DFT results

CaY₃O₂N₂(0001) surface [P3m1, No. 156] by r2SCAN meta-GGA => surface energy 0.54 J/m²
L12 Cu₃Au(111) surface [Pm-3m, No. 221], outermost layer Cu₃Au, subsurface Cu₃Au by r2SCAN meta-GGA => surface energy 1.33 J/m²
RbAlTe2 [I4/mcm], (100) surface by r²SCAN+rVV10 => surface energy 0.31 J/m²
Sc₃ZnAl₂(110) surface [P4/mmm, No. 123], 7.0 Å thick by vdW-DF3-opt2 (remark: doubtful: it includes the strain energy of another functional's geometry) => surface energy 1.52 J/m²